DFT results

Ca$_4$Au$_3$Sb (space group I4/mmm) / r2SCAN / bulk modulus 52 GPa
Ti$_5$WZn$_4$ (space group P4/mmm) / r2SCAN / bulk modulus 127 GPa
Zr$_3$PtCu$_2$Al$_3$ (space group P$\bar{6}$2m) / HSE06 / bulk modulus 140 GPa
ZnNi$_2$O$_4$ (space group I4$_1$/a) / r²SCAN+U / bulk modulus 190 GPa